Calculated properties

When the point defect V_Ge× in BaMgGe [P4/nmm] (Ge-rich conditions) is calculated with DFT (r2SCAN), the unrelaxed defect formation energy is 3.00 eV.
When a neutral Ba vacancy in Ba3Sn5 [Cmcm] (site 8e at 0.29 0 0, Ba-rich) is calculated with DFT (r2SCAN), the unrelaxed defect formation energy is 2.96 eV.
When the point defect V_Ta× in Ta₆Zn₇ [R3̄m] (Wyckoff 6c, x = 0, y = 0, z = 0.35, tantalum-rich) is calculated with DFT (r2SCAN), the unrelaxed defect formation energy is 2.89 eV and the ΔM_tot is 0.0 μB.
We ran DFT (r2SCAN) on the point defect V_Se× in BiOSe [I4/mmm] (Se-rich conditions) and found that its unrelaxed defect formation energy is 0.96 eV and its ΔM_tot is 0.0 μB.
We ran DFT (r2SCAN) on the point defect V_Si× in Ba₂Zn₄GaSi₃ [P4̄m2] (1d position, fractional coordinates 0, 0, 0.5, Si-rich chemical potential) and found that its unrelaxed defect formation energy is 0.89 eV.
We ran DFT (r2SCAN) on the point defect V_Er× in ErIrGa [Pnma] (Er-rich conditions) and found that its unrelaxed defect formation energy is 4.25 eV and its net magnetic moment change without the 4f contribution is 0.0 μB.
When the point defect V_La× in La₃Pt₄ [R3̄] (La-rich conditions) is calculated with DFT (r2SCAN), the unrelaxed defect formation energy is 4.35 eV and the ΔM_tot is 0.0 μB.
We ran DFT (r2SCAN) on the point defect V_Lu× in pyrochlore Lu₂Sn₂O₇ (Lu-rich conditions) and found that its unrelaxed defect formation energy is 15.99 eV and its ΔM_tot is 1 μB.
When a neutral Ba vacancy in Ba2ZrTiO6 [Fm-3m] (Ba-rich) is calculated with DFT (r2SCAN), the unrelaxed defect formation energy is 10.37 eV and the ΔM_tot is 1.9 μB.
When a neutral Au vacancy in CuAuSn [I4/mmm] (Au-rich) is calculated with DFT (r2SCAN) (remark: ends as Cu on Au's site beside a vacancy of Cu), the unrelaxed defect formation energy is 1.16 eV and the ΔM_tot is 0.0 μB.
When the point defect V_S× in ZrS [P4/nmm] (S-rich conditions) is calculated with DFT (r2SCAN), the unrelaxed defect formation energy is 3.78 eV and the ΔM_tot is 0.0 μB.
When the point defect V_O× in normal spinel Mg₂SnO₄ (O-rich conditions) is calculated with DFT (r2SCAN), the unrelaxed defect formation energy is 4.72 eV and the ΔM_tot is 0.0 μB.